Computed values

Crystal  Space group  Method  Remark  Result
Pt₂CuAl  I4/mmm  LDA  -  unit cell volume 106.5 Å³; number of formula units Z 2
Mn₂CoNi₃Au₂N  Fmm2  SevenNet-l3i5 (machine-learned potential)  doubtful: it relaxed to a cell whose proportions differ from the given one's by over 8%  unit cell volume 451.4 Å³; number of atoms in the cell 36; volume per atom 12.54 Å³
SnSi  P63mc  LAK  -  unit cell volume 113.5 Å³; number of atoms in the cell 4; volume per atom 28.38 Å³
Sn4Ge7Pb  P3m1  HSE  -  unit cell volume 339.8 Å³; number of atoms in the cell 12
Mg3ZrTi2N6  C2/m  PET-OMAD-S (machine-learned potential)  -  unit cell volume (24 atoms) 246.0 Å³
ZnMnTeO₆  P3̄1c  r2SCAN+U  -  unit cell volume (Z = 2) 193.0 Å³
Ti2SiMoC4  P3m1  r²SCAN  -  unit cell volume 197.5 Å³; number of atoms in the cell 16; volume per atom 12.34 Å³
Cr₂Mn₃Al  P4/mmm  GGA-PBEsol  -  unit cell volume (Z = 1) 66.47 Å³; volume per atom 11.08 Å³
BaSr₂Mg  Fm3̄m  r²SCAN  -  unit cell volume (16 atoms) 717.3 Å³; volume per atom 44.83 Å³
RbPbRhF₆  Imma  r²SCAN  -  unit cell volume 623.5 Å³; number of atoms in the cell 36
hcp Sn  P63/mmc  r2SCAN+D3(BJ)  -  unit cell volume 52.83 Å³; number of atoms in the cell 2
Sc₂Ti₂O₇  Fd3̄m  r²SCAN  -  unit cell volume 940.7 Å³; number of atoms in the cell 88
MgSn₂O₅  Cmcm  HSE06+D3  -  unit cell volume (32 atoms) 405.1 Å³
Pb3SnS4  P21/m  GGA-PBEsol  -  unit cell volume (Z = 2) 402.8 Å³
Ruddlesden-Popper Ba₃Zr₂S₇  P4₂/mnm  vdW-DF3-opt2  -  unit cell volume 1265 Å³; number of atoms in the cell 48
Sc₃Ge  Pm3̄m  HSE  -  unit cell volume (Z = 1) 83.36 Å³
tetragonal caesium superoxide  -  SCAN  -  unit cell volume (6 atoms) 136.7 Å³
Ta₃Pd  Cmmm  LDA  -  unit cell volume 130.7 Å³; number of atoms in the cell 8
Li₃ZnGa₂  I4₁/amd  r²SCAN  -  unit cell volume (Z = 4) 343.4 Å³
SiNbO₄  R3̄m  MACE-MPA-0 (machine-learned potential)  -  unit cell volume (hexagonal axes, Z = 3) 167.7 Å³; volume per atom 9.316 Å³
Bi₁₀Te₃  R3̄m  r²SCAN  -  unit cell volume (hexagonal axes) 1388 Å³; number of formula units Z 3
TlAg₂I₃  Cmcm  SevenNet-0 (machine-learned potential)  -  unit cell volume (Z = 4) 959.5 Å³
Al₂AsBi  P4̄m2  r²SCAN  -  unit cell volume (Z = 1) 108.8 Å³
Rb₂NaCr₃F₁₂  R3̄m  PBE+U  -  unit cell volume (hexagonal axes) 888.8 Å³; number of atoms in the cell 54
BaCu₈Mg₂V₆O₂₆  Pm  r²SCAN  -  unit cell volume (43 atoms) 527.2 Å³
La₃Hf₄N₃  R3  r²SCAN  -  unit cell volume (hexagonal axes) 588.0 Å³; number of atoms in the cell 30
ScFeSb  P63mc  TM  doubtful  unit cell volume 108.8 Å³; number of atoms in the cell 6; volume per atom 18.14 Å³
phase II caesium nitrate  -  MACE-MPA-0 (a learned potential that was trained on PBE), at its own relaxed structure and not DFT's  -  unit cell volume (Z = 9) 875.2 Å³; volume per atom 19.45 Å³
Fe7Rh6  R-3  r²SCAN  -  unit cell volume (hexagonal axes, Z = 6) 1035 Å³; volume per atom 13.27 Å³
Ca₂Co₃Pb  R3̄m  MACE-MPA-0 (machine-learned potential)  -  unit cell volume (hexagonal axes) 337.8 Å³; number of atoms in the cell 18
Zr₁₁Te₈  C2/m  r2SCAN+rVV10  -  unit cell volume 1018 Å³; number of formula units Z 2
Hg2Zn2Se3Te  C2  PET-OMAD-S (machine-learned potential)  -  unit cell volume 426.5 Å³; number of formula units Z 2